{"compound": "Li₅MgHf₁₈N₂₄", "space_group": "P-3m1, No. 164", "method": "PBEsol", "net magnetic moment [μB/formula unit]": 0.00}
{"compound": "SrRuFeO6", "space_group": "P312", "method": "r2SCAN", "remark": "other calculations of this phase find no net moment", "net magnetic moment [μB/formula unit]": 6.00}
{"compound": "TlCr₅O₈", "space_group": "Pmna, No. 53", "method": "PBE+U", "remark": "another spin order may be lower", "net magnetic moment [μB/formula unit]": 17.00}
{"compound": "Cs₂CuMnS₄", "space_group": "I-4, No. 82", "method": "PBE", "net magnetic moment [μB/formula unit]": 2.0}